Computed values

formula & space group & functional & result \\
\hline
tetragonal LaRu$_{2}$Ge$_{2}$ & I4/mmm, tetragonal & r2SCAN & shear modulus of elasticity 65.8 GPa; elastic modulus 168 GPa; Poisson's ratio σ 0.27; density 8.58 g cm⁻³; bulk modulus of elasticity 122 GPa; universal anisotropy index A^U 0.22 \\
tetragonal Ba$_{4}$NiO$_{5}$ & P4/nmm, tetragonal & r2SCAN+U & shear modulus of elasticity 39 GPa; elastic modulus 102 GPa \\
NbReTe & F-43m & r2SCAN & shear modulus of elasticity 68 GPa; elastic modulus 183 GPa \\
monoclinic SrTi$_{3}$(BO$_{3}$)$_{4}$ & C2, monoclinic & r2SCAN+U & shear modulus of elasticity 57.6 GPa; elastic modulus 154 GPa; Poisson's ratio σ 0.34; density 3.69 g cm⁻³; bulk modulus of elasticity 144 GPa; universal anisotropy index A^U 1.6 \\
hexagonal TmMn$_{6}$Ge$_{6}$ & P6/mmm, hexagonal & r2SCAN & shear modulus of elasticity 99.3 GPa; elastic modulus 240 GPa; Poisson's ratio σ 0.21; density 8.28 g cm⁻³; bulk modulus of elasticity 136 GPa; universal anisotropy index A^U 0.11 \\
orthorhombic Ba$_{4}$AgCuO$_{6}$ & Cmcm, orthorhombic & r2SCAN & shear modulus of elasticity 37.3 GPa; elastic modulus 97.2 GPa; Poisson's ratio σ 0.30; density 6.40 g cm⁻³; bulk modulus of elasticity 80.2 GPa; universal anisotropy index A^U 0.16 \\
orthorhombic TbCrB$_{4}$ & Pbam, orthorhombic & r2SCAN & shear modulus of elasticity 211 GPa; elastic modulus 472 GPa; Poisson's ratio σ 0.12; density 7.11 g cm⁻³; bulk modulus of elasticity 204 GPa; universal anisotropy index A^U 0.07 \\
NiAs-type MnSb & P63/mmc & r2SCAN & shear modulus of elasticity 35 GPa; elastic modulus 86 GPa \\
CaAl4Se7 & Pmn21 & r2SCAN+rVV10 & shear modulus of elasticity 15.4 GPa; elastic modulus 37.7 GPa; Poisson's ratio σ 0.23; density 3.62 g cm⁻³; bulk modulus of elasticity 22.9 GPa; universal anisotropy index A^U 0.53 \\
tetragonal Ta$_{5}$W$_{5}$Mo$_{2}$ & P4/mmm, tetragonal & r2SCAN & shear modulus of elasticity 102 GPa; elastic modulus 270 GPa \\
Mn3TeO6 & R3 & r2SCAN+U & shear modulus of elasticity 55 GPa; elastic modulus 147 GPa \\
cubic BaCaB$_{12}$ & Fm$\bar{3}$m, cubic & r2SCAN & shear modulus of elasticity 120 GPa; elastic modulus 285 GPa; Poisson's ratio σ 0.19; density 3.43 g cm⁻³; bulk modulus of elasticity 153 GPa; universal anisotropy index A^U 1.0 \\